ordered Rb0.5K0.5SnAs in #156 | r2SCAN+rVV10 | distance to the next valence band 0.71 eV
ErNaS2 in #166 | r2SCAN meta-GGA | distance to the next valence band 0.00 eV
Cl4MgRbTl in #11 | r2SCAN+rVV10 | distance to the next valence band 0.00 eV
BaH9Re in #194 | r2SCAN meta-GGA | distance to the next valence band 0.00 eV
C16H15ClN2OS in #2 | r2SCAN+rVV10 | distance to the next valence band 0.17 eV
C3H8S2 in #14 | r2SCAN+rVV10 | distance to the next valence band 0.00 eV
CdO in P63/mmc | r2SCAN meta-GGA | distance to the next valence band 0.00 eV
O12P3VZr in #161 | r2SCAN meta-GGA | distance to the next valence band 0.00 eV
BaF8In2 in #12 | r2SCAN meta-GGA | distance to the next valence band 0.30 eV
InNa3O8V2 in #12 | r2SCAN meta-GGA | distance to the next valence band 0.18 eV
Br4Cl3SeY3 in #156 | r2SCAN+rVV10 | distance to the next valence band 0.05 eV
H8La2Mg in #71 | r2SCAN meta-GGA | distance to the next valence band 0.68 eV
CaP2 in #14 | r2SCAN meta-GGA | distance to the next valence band 0.22 eV
K2MgO4Pb in #10 | r2SCAN meta-GGA | distance to the next valence band 0.09 eV
Cl3Cs2K in #164 | r2SCAN+rVV10 | distance to the next valence band 0.00 eV
Li3DyY2S6 in C2/m | r2SCAN meta-GGA | distance to the next valence band 0.07 eV
C14H15NO2 in #2 | r2SCAN+rVV10 | distance to the next valence band 0.01 eV
Cu3NaS4Ti in #215 | r2SCAN meta-GGA | distance to the next valence band 0.00 eV
FrSrSb in P4/nmm | r2SCAN+rVV10 | distance to the next valence band 0.00 eV
Br6In2RbTl3 in #12 | r2SCAN+rVV10 | distance to the next valence band 0.28 eV
BeBr4GaK in #11 | r2SCAN+rVV10 | distance to the next valence band 0.00 eV
Ca6N5V in #193 | r2SCAN meta-GGA | distance to the next valence band 0.30 eV
C12H12F5NO4Ti in #2 | r2SCAN+rVV10 | distance to the next valence band 0.02 eV
ordered Ba0.5Sr0.5H2 in #123 | r2SCAN meta-GGA | distance to the next valence band 1.24 eV